Computed values

PBEsol predicts that Ba4PbSeI2 (No. 10) has a volume of the conventional unit cell (Z = 1) of 330.8 Å³ and a volume per atom of 41.35 Å³.
PET-OMAD-S (machine-learned potential) gives WPt2Al (No. 123) a volume of the conventional unit cell (4 atoms) of 58.43 Å³.